- tetragonal PbTiO3(100)/InSe(0001) (P6_3/mmc) interface: r2SCAN+rVV10 work of separation 0.349 J/m², shortest distance across 2.97 Å, interface dipole 0.138 eV
- TaMoN(001)/AlF3(01-12) interface: r2SCAN+rVV10 (remark: this method failed a lab check: work of separation) work of separation 0.647 J/m²
- Rh(110)/Ba3V2O8(01-12) interface: r2SCAN+rVV10 (remark: this method failed a lab check: work of separation) work of separation 0.98 J/m²
- PbS(100)/Ga2AsP(100) [zincblende (110)] interface: r2SCAN+rVV10 work of separation 0.45 J/m², shortest distance across 2.34 Å, interface dipole -0.89 eV
- ZrPtGe(001)/Cu(111) interface, fit 2: r2SCAN+rVV10 work of separation 2.99 J/m², shortest distance across 2.34 Å, contact potential -0.435 eV
- I4/mmm MoSi2(101) on Pnma Pt2Ge3(100): r2SCAN+rVV10 work of separation 2.65 J/m², shortest distance across 2.25 Å, contact potential 0.361 eV
- Nd2O2Te(101)/AgCd2GaS4(010) interface: r2SCAN+rVV10 work of separation 1.04 J/m², shortest distance across 2.23 Å, interface dipole -2.09 eV
- NbFeSb(110)/Y2Ti2O7(110) interface: r2SCAN+rVV10 work of separation 1.22 J/m², shortest distance across 1.97 Å, interface dipole 1.02 eV
- La2SiO5(010)/Zn2V2O7(021) interface: r2SCAN+rVV10 work of separation 1.09 J/m², shortest distance across 1.88 Å, interface dipole -0.98 eV
- Sb(01-15)/As2Se3(010) interface: r2SCAN+rVV10 (remark: this method failed a lab check: work of separation) work of separation 0.266 J/m²
- Bi(01-12)/AlGaN2(100) [wurtzite (11-20)] interface: r2SCAN+rVV10 (remark: this method failed a lab check: work of separation) work of separation 0.563 J/m²
- W(110) on BeO(11−20) (wurtzite structure): r2SCAN+rVV10 (remark: this method failed a lab check: a work of adhesion's change between two substrates) work of separation 1.23 J/m², work of adhesion (at most twice the metal's surface energy) 1.23 J/m², contact angle 133 degrees
- CuAu3(110)/La2Zr2O7(110) interface: r2SCAN+rVV10 (remark: this method failed a lab check: work of separation) work of separation 0.94 J/m²
- Ag(111)/orthorhombic BiVO4(001) interface: r2SCAN+rVV10 (remark: this method failed a lab check: work of separation) work of separation 0.687 J/m²
- KMgF3(100)/Ba3V2O8(01-12) interface, fit 2: r2SCAN+rVV10 work of separation 0.681 J/m², shortest distance across 2.02 Å, interface dipole 1.09 eV
- CoGe(100)/MgWO4(110) interface: r2SCAN+rVV10 (remark: this method failed a lab check: work of separation) work of separation 0.94 J/m²
- cubic LaAlO3(110)/Si(100) interface, fit 3: r2SCAN+rVV10 work of separation 1.58 J/m², shortest distance across 1.71 Å, interface dipole -1.24 eV
- P42/mnm Ti2N(110) on Fd-3m TiW(110) [bcc (110)]: r2SCAN+rVV10 work of separation 4.10 J/m², shortest distance across 2.09 Å, contact potential -0.93 eV
- HfN(100)/LaMg2(100) interface: r2SCAN+rVV10 work of separation 1.89 J/m², shortest distance across 2.27 Å, contact potential -1.20 eV
- Cu(110)/Ag2GeS3(100) interface: r2SCAN+rVV10 (remark: this method failed a lab check: work of separation) work of separation 1.44 J/m²
- P4/mmm TiAl(001) on P63mc InN(10-10): r2SCAN+rVV10 (remark: this method failed a lab check: work of separation) work of separation 5.36 J/m²
- MgCl2(0001)/CaGa4O7(100) interface: r2SCAN+rVV10 work of separation 0.232 J/m², shortest distance across 2.96 Å, interface dipole -0.406 eV
- LuIr2(110)/cubic CdS(110) interface: r2SCAN+rVV10 (remark: this method failed a lab check: work of separation) work of separation 2.01 J/m²
- P63/mmc PdTe(10-10) on Pm-3n V3Si(110): r2SCAN+rVV10 work of separation 3.60 J/m², shortest distance across 2.47 Å, contact potential 1.08 eV